Calculated properties

1. nickel orthosilicate (Ni2SiO4) in Fd-3m: r²SCAN unit cell volume (Z = 8) 520.2 Å³
2. TiSnO4 in Cmmm: r²SCAN unit cell volume 135.0 Å³, number of atoms in the cell 12
3. nitrogen (N) in P42/mnm: r²SCAN+D3(BJ) (remark: doubtful: two programs disagree under rev-vdW-DF2) unit cell volume 76.24 Å³, number of atoms in the cell 4, volume per atom 19.06 Å³
4. Rb2SnTeO6 in P-1: r²SCAN unit cell volume 335.0 Å³, number of formula units Z 2, volume per atom 16.75 Å³
5. ScBa2TaO6 in Amm2: MS1 unit cell volume (20 atoms) 286.9 Å³
6. W3MoSe8 in Pm: PBE+D3(BJ) unit cell volume (12 atoms) 244.1 Å³
7. YIn2AlN4 in I4/mmm: GGA-PBEsol unit cell volume 193.5 Å³, number of atoms in the cell 16, volume per atom 12.09 Å³
8. Hg2Mn3O8 in C2/m: CHGNet 0.3.0 (machine-learned potential) unit cell volume (Z = 2) 325.2 Å³, volume per atom 12.51 Å³
9. strontium orthotellurate (Sr3TeO6) in P21/c: r²SCANh unit cell volume (20 atoms) 295.8 Å³
10. iron(II) oxide (FeO) in C2/c: B3LYP unit cell volume (Z = 8) 169.4 Å³, volume per atom 10.59 Å³
11. V4GaN2 in Cmcm: r²SCAN unit cell volume (28 atoms) 308.0 Å³
12. Sn2GeSi in Pm: rev-vdW-DF2 unit cell volume 343.8 Å³, number of formula units Z 3, volume per atom 28.65 Å³